Calculated properties

Within r2SCAN meta-GGA, BeCd3Te4 (space group I-42m) is found to have a unit cell volume (Z = 2) of 505.4 Å³ and a volume per atom of 31.59 Å³. Within r2SCAN meta-GGA, cubic perovskite CaO3Ru is found to have a unit cell volume (5 atoms) of 58.89 Å³ and a volume per atom of 11.78 Å³. O8Si2TaY (space group I-4) was studied in MACE-MPA-0 (machine-learned potential), where its unit cell volume equals 247.0 Å³ and its number of formula units Z equals 2. Within r2SCAN+rVV10, S2Si (space group P21/c) is found to have a unit cell volume (Z = 4) of 274.6 Å³ and a volume per atom of 22.88 Å³. AsCs3S3 (space group P213) was studied in r2SCAN+rVV10, where its unit cell volume equals 1037 Å³, its number of atoms in the cell equals 28 and its volume per atom equals 37.05 Å³. Mg2ZnHgSSe3 (space group Pm) was studied in PET-OMAD-S+D3(BJ) (machine-learned potential), where its unit cell volume equals 192.5 Å³ and its number of formula units Z equals 1. HfO2 (space group P42/nmc) was studied in vdW-DF3-opt1, where its unit cell volume equals 65.67 Å³, its number of formula units Z equals 2 and its volume per atom equals 10.95 Å³. LaS3Ti (space group Pnma) was studied in r2SCAN meta-GGA, where its unit cell volume (20 atoms) equals 407.2 Å³. Within r2SCAN meta-GGA, Hf2CoGa8 (space group P4/mmm) is found to have a unit cell volume (Z = 1) of 176.7 Å³. Within r2SCAN meta-GGA, InF2 (space group C2/m) is found to have a unit cell volume (Z = 4) of 177.6 Å³. Within r2SCAN+rVV10, AsCuSe2 (space group Pnma) is found to have a unit cell volume (Z = 4) of 348.1 Å³ and a volume per atom of 21.76 Å³. GeO4Zn2 (space group Imma) was studied in r2SCAN meta-GGA, where its unit cell volume (28 atoms) equals 292.0 Å³. Within GGA-PBE, CuTi (space group P63/mmc) is found to have a unit cell volume (4 atoms) of 65.83 Å³. Within r2SCAN+U, O24P6Ta3V (space group P1) is found to have a unit cell volume (Z = 1) of 479.7 Å³. Al4AsNP2 (space group P-4m2) was studied in GGA-PBEsol, where its unit cell volume (Z = 1) equals 142.4 Å³ and its volume per atom equals 17.80 Å³. Co6Ge6Mg (space group P6/mmm) was studied in SevenNet-0 (machine-learned potential), where its unit cell volume (Z = 1) equals 171.5 Å³ and its volume per atom equals 13.19 Å³.